First-principles data

crystal & theory & remark & result \\
\hline
P-6m2 GaSe(0001) on Fm-3m CaF2(111) & r²SCAN+rVV10 with HSE06 band edges & - & band offset VBM(GaSe) − VBM(CaF2) 3.92 eV; band offset CBM(GaSe) − CBM(CaF2) -3.79 eV \\
Pnma GeS(100) on P21/c Bi2O3(010), fit 2 & r²SCAN+rVV10 with HSE06 band edges & - & band offset VBM(GeS) − VBM(Bi2O3) 1.77 eV; band offset CBM(GeS) − CBM(Bi2O3) 0.398 eV \\
rhombohedral KLaS2 (10-14)/orthorhombic In4Te3 (010) stack & r²SCAN+rVV10 with HSE06 band edges & - & band offset VBM(KLaS2) − VBM(In4Te3) -2.07 eV; band offset CBM(KLaS2) − CBM(In4Te3) 0.908 eV \\
I-42d MgSiAs2(110) on I-42d CdSiAs2(110), fit 2 & HSE06 & this method missed its lab check & band offset VBM(MgSiAs2) − VBM(CdSiAs2) -0.32 eV; band offset CBM(MgSiAs2) − CBM(CdSiAs2) -0.03 eV \\
P63mc GaN(11-20) on Pna21 MgGeN2(010) & r²SCAN+rVV10 with HSE06 band edges & - & band offset VBM(GaN) − VBM(MgGeN2) 0.643 eV; band offset CBM(GaN) − CBM(MgGeN2) -0.323 eV \\
PbFCl-type LaSF (001)/tetragonal InGaAs2 (100) [zincblende (110)] stack & r²SCAN+rVV10 with HSE06 band edges & - & band offset VBM(LaSF) − VBM(InGaAs2) -2.26 eV; band offset CBM(LaSF) − CBM(InGaAs2) -0.466 eV \\
Fm-3m NaBr(100) on F-43m ZnSe(100), fit 2 & r²SCAN+rVV10 with HSE06 band edges & - & band offset VBM(NaBr) − VBM(ZnSe) -2.20 eV; band offset CBM(NaBr) − CBM(ZnSe) 0.798 eV \\
tetragonal InGaP2 (112) [zincblende (110)]/orthorhombic NiFe2O4 (100) [spinel (110)] stack & r²SCAN+rVV10 with HSE06 band edges & - & band offset VBM(InGaP2) − VBM(NiFe2O4) 1.05 eV; band offset CBM(InGaP2) − CBM(NiFe2O4) 0.314 eV \\
monoclinic Lu2WO6 (100)/rhombohedral InF3 (01-12) stack, lattice match 2 & r²SCAN+rVV10 with HSE06 band edges & - & band offset VBM(Lu2WO6) − VBM(InF3) 2.78 eV; band offset CBM(Lu2WO6) − CBM(InF3) 1.09 eV \\
orthorhombic Ag2SeO4 (011)/tetragonal AlGaAs2 (100) [zincblende (110)] stack & r²SCAN+rVV10 with HSE06 band edges & - & band offset VBM(Ag2SeO4) − VBM(AlGaAs2) -1.91 eV; band offset CBM(Ag2SeO4) − CBM(AlGaAs2) -1.63 eV \\
P42/mnm TiO2(110) on R3m RbIO3(11-20) & r²SCAN+rVV10 with HSE06 band edges & - & band offset VBM(TiO2) − VBM(RbIO3) 0.20 eV; band offset CBM(TiO2) − CBM(RbIO3) -0.02 eV \\
monoclinic XeF4 (10-2)/tetragonal SrMoO4 (001) stack & r²SCAN+rVV10 with HSE06 band edges & - & band offset VBM(XeF4) − VBM(SrMoO4) -0.83 eV; band offset CBM(XeF4) − CBM(SrMoO4) -1.37 eV \\
rhombohedral GeTe (11-20)/orthorhombic MgB4 (101) stack & r²SCAN+rVV10 with HSE06 band edges & - & band offset VBM(GeTe) − VBM(MgB4) -0.218 eV; band offset CBM(GeTe) − CBM(MgB4) -0.187 eV \\
cubic BaS (100)/tetragonal CdZnTe2 (100) [zincblende (110)] stack, lattice match 2 & r²SCAN+rVV10 with HSE06 band edges & - & band offset VBM(BaS) − VBM(CdZnTe2) -1.27 eV; band offset CBM(BaS) − CBM(CdZnTe2) 0.264 eV \\
hexagonal MoSe2 (0001)/tetragonal Cu2HgSiTe4 (110) stack & r²SCAN+rVV10 with HSE06 band edges & - & band offset VBM(MoSe2) − VBM(Cu2HgSiTe4) -0.583 eV; band offset CBM(MoSe2) − CBM(Cu2HgSiTe4) 0.125 eV \\
rhombohedral Sb2Te3 (0001)/antifluorite Mg2Si (111) stack & r²SCAN+rVV10 with HSE06 band edges & - & band offset VBM(Sb2Te3) − VBM(Mg2Si) -0.244 eV; band offset CBM(Sb2Te3) − CBM(Mg2Si) -0.570 eV \\
pyrochlore Gd2Ti2O7 (100)/tetragonal Ba3SiO5 (001) stack & r²SCAN+rVV10 with HSE06 band edges & 4f levels left out & band offset VBM(Gd2Ti2O7) − VBM(Ba3SiO5) -1.80 eV; band offset CBM(Gd2Ti2O7) − CBM(Ba3SiO5) -2.25 eV \\
zinc-blende BeTe (110)/tetragonal Si3Ge (112) [diamond structure (110)] stack & r²SCAN+rVV10 & not checked against measurements & band offset VBM(BeTe) − VBM(Si3Ge) -0.50 eV; band offset CBM(BeTe) − CBM(Si3Ge) 1.08 eV \\
trigonal Nd2O2Se (0001)/cubic InP (111)B stack & r²SCAN+rVV10 with HSE06 band edges & 4f levels left out & band offset VBM(Nd2O2Se) − VBM(InP) 0.216 eV; band offset CBM(Nd2O2Se) − CBM(InP) 1.82 eV \\
Pnma CaTiO3(010) on F-43m BN(110) & r²SCAN+rVV10 with HSE06 band edges & - & band offset VBM(CaTiO3) − VBM(BN) -1.05 eV; band offset CBM(CaTiO3) − CBM(BN) -2.92 eV \\
R-3m CsICl2(10-11) on C2/c GdNbO4(010) & r²SCAN+rVV10 with HSE06 band edges & 4f levels left out & band offset VBM(CsICl2) − VBM(GdNbO4) 1.59 eV; band offset CBM(CsICl2) − CBM(GdNbO4) -0.393 eV \\
orthorhombic SrZnO2 (100)/cubic AlAs (110) stack & r²SCAN+rVV10 with HSE06 band edges & - & band offset VBM(SrZnO2) − VBM(AlAs) -0.26 eV; band offset CBM(SrZnO2) − CBM(AlAs) 1.61 eV \\
rhombohedral LaAlO3 (0001)/rhombohedral MgB9N (0001) stack & r²SCAN+rVV10 with HSE06 band edges & - & band offset VBM(LaAlO3) − VBM(MgB9N) -2.48 eV; band offset CBM(LaAlO3) − CBM(MgB9N) 0.41 eV \\
cubic MgAl2O4 (110)/tetragonal SnO2 (100) stack & r²SCAN+rVV10 with HSE06 band edges & - & band offset VBM(MgAl2O4) − VBM(SnO2) 0.684 eV; band offset CBM(MgAl2O4) − CBM(SnO2) 5.10 eV \\